Computed values

At the r²SCAN+U level, V12BeCa3O32 [P1] shows a shear modulus of 35 GPa and a Young's modulus of 88 GPa. At the r²SCAN+rVV10 level, Ru3MoY2 [R-3m] shows a shear modulus of 48 GPa and a Young's modulus of 132 GPa.